First-principles data

| crystal | symmetry | method | result |
|---|---|---|---|
| Ge3SiC4 | P-6m2 | rev-vdW-DF2 | unit cell volume 121.6 Å³; number of formula units Z 1; volume per atom 15.20 Å³ |
| Pb5S4Se | C2/m | MACE-MPA-0 (machine-learned potential) | unit cell volume 557.0 Å³; number of formula units Z 2; volume per atom 27.85 Å³ |
| CdZn2O3 | P3m1 | PBEsol | unit cell volume (6 atoms) 79.08 Å³; volume per atom 13.18 Å³ |
| wurtzite GaP | P63mc | PBEsol | unit cell volume (Z = 2) 80.34 Å³ |
| Ta2MnRu3 | P4/mmm | PET-OMat-S (machine-learned potential) | unit cell volume 92.42 Å³; number of atoms in the cell 6; volume per atom 15.40 Å³ |
| BaPbCr2O8 | I-4 | PBEsol | unit cell volume (24 atoms) 350.8 Å³ |
| Fe3Co4Ga | Im-3m | PBE | unit cell volume (Z = 2) 186.6 Å³ |
| InSnI3 | Pnma | r2SCAN+rVV10 | unit cell volume 785.4 Å³; number of atoms in the cell 20 |
| zircon-type ScAsO4 | I4_1/amd | r2SCAN | unit cell volume (Z = 4) 276.8 Å³ |
| BaAuMg2Si | I4mm | HSE06 | unit cell volume 245.8 Å³; number of formula units Z 2 |
| Ni4BC | P4/mmm | HSE06 | unit cell volume 54.06 Å³; number of formula units Z 1; volume per atom 9.010 Å³ |
| YAl2N3 | Cmc2_1 | PBEsol | unit cell volume 296.7 Å³; number of formula units Z 4; volume per atom 12.36 Å³ |
| Ni2B | I4/mcm | r2SCAN0 | unit cell volume (12 atoms) 99.84 Å³ |
| AuIn2Sn | P-6m2 | MACE-MPA-0 (machine-learned potential) | unit cell volume 100.5 Å³; number of atoms in the cell 4; volume per atom 25.14 Å³ |
| GePH | P3m1 | r2SCAN+rVV10 | unit cell volume 55.68 Å³; number of atoms in the cell 3 |
| Sr3SnTe4 | Pmm2 | PBEsol | unit cell volume (8 atoms) 281.3 Å³ |
| TaNi4Al5 | P4/mmm | r2SCAN | unit cell volume (Z = 1) 126.5 Å³ |
| PtHfO4 | Cmmm | r2SCAN | unit cell volume (Z = 2) 141.0 Å³; volume per atom 11.75 Å³ |
| Rb2BeO2 | I4/mmm | PBEsol | unit cell volume (10 atoms) 204.6 Å³ |
| La4O5 | P-3m1 | r2SCAN | unit cell volume 990.4 Å³; number of formula units Z 6 |
| HfSiO4 | I-4m2 | PBEsol | unit cell volume 135.2 Å³; number of atoms in the cell 12 |
| Re3SnS6Se2 | P3m1 | HSE06+D3(BJ) | unit cell volume 224.4 Å³; number of atoms in the cell 12; volume per atom 18.70 Å³ |
| V2Rh3Pt3 | P-6m2 | r2SCAN | unit cell volume 112.2 Å³; number of formula units Z 1; volume per atom 14.03 Å³ |
| Mn2O3(OH) | P2_1/m | r2SCAN+U | unit cell volume (Z = 2) 131.9 Å³; volume per atom 9.420 Å³ |